Computed values

## H2 O6 W1 Zr1 [R-3, No. 148]
PET-OMAD-S (machine-learned potential) results
cell volume V (hexagonal axes): 271.6 Å³
number of atoms in the cell: 30